N-type conduction in Cu2MgSiTe3S (No. 8) was studied in HSE06+SOC, where its largest ratio of power factor to scattering time at 300 K equals 7.2 ×10¹⁰ W/(m K² s), its largest ratio of power factor to scattering time at 600 K equals 22 ×10¹⁰ W/(m K² s) and its largest ratio of power factor to scattering time at 900 K equals 38 ×10¹⁰ W/(m K² s).